First-principles data

- orthorhombic Sn2Pb4S2Te3Se [Amm2, orthorhombic]: DFT (PBEsol) volume of the conventional unit cell 715.9 Å³, number of atoms in the cell 24, volume per atom 29.83 Å³
- cubic ZnCa15O16 [F-43m, cubic]: r²SCAN0 volume of the conventional unit cell (Z = 4) 1578 Å³
- rhombohedral UAc3K4S8 [R-3m, rhombohedral]: r²SCAN+rVV10 volume of the conventional unit cell (hexagonal axes) 1430 Å³, number of atoms in the cell 48, volume per atom 29.80 Å³
- 2H-SnS2: SCAN+rVV10 volume of the conventional unit cell 69.18 Å³, number of formula units Z 1
- Mg6AuAg [P4/mmm]: DFT (PBEsol) volume of the conventional unit cell 153.0 Å³, number of atoms in the cell 8
- tetragonal Zn4Ag3Pt [P4/mmm, tetragonal]: r2SCAN meta-GGA volume of the conventional unit cell 121.5 Å³, number of formula units Z 1, volume per atom 15.18 Å³
- tetragonal Hg2Pd [P4/mmm, tetragonal]: r2SCAN meta-GGA volume of the conventional unit cell 66.84 Å³, number of atoms in the cell 3, volume per atom 22.28 Å³
- tetragonal Al5As4Sb [I-4m2, tetragonal]: r2SCAN meta-GGA volume of the conventional unit cell 482.2 Å³, number of formula units Z 2, volume per atom 24.11 Å³
- orthorhombic NiVB [Cmcm, orthorhombic]: r2SCAN meta-GGA volume of the conventional unit cell 113.6 Å³, number of atoms in the cell 12
- tetragonal Rb2GeF2Cl4 [I4/mmm, tetragonal]: DFT (PBEsol) volume of the conventional unit cell 449.8 Å³, number of atoms in the cell 18
- rhombohedral ZrHf3CsN5 [R3m, rhombohedral]: r²SCAN+rVV10 volume of the conventional unit cell (hexagonal axes, Z = 3) 412.2 Å³
- tetragonal PtRuWTi [P4mm, tetragonal]: r2SCAN meta-GGA volume of the conventional unit cell (4 atoms) 61.32 Å³
- δ-Ni3Nb: vdW-DF2 volume of the conventional unit cell 106.6 Å³, number of formula units Z 2, volume per atom 13.32 Å³
- orthorhombic Cu4CaO3 [Pmmm, orthorhombic]: r2SCAN meta-GGA volume of the conventional unit cell (Z = 3) 280.1 Å³
- NaCl-type YAs: r2SCAN meta-GGA volume of the conventional unit cell 197.6 Å³, number of formula units Z 4
- hexagonal GaNiAgSc [P6_3mc, hexagonal]: PET-OMat-S (machine-learned potential) volume of the conventional unit cell 133.8 Å³, number of atoms in the cell 8